Calculated properties

DFT (r2SCAN) gives Al10Ge2O19 [Cmc21] (remark: signs depend on the cell's orientation) an e15 coefficient of 0.04 C/m2, an e24 coefficient of -0.04 C/m2, an e31 coefficient of -0.14 C/m2, an e32 coefficient of 0.20 C/m2 and an e33 coefficient of 0.19 C/m2.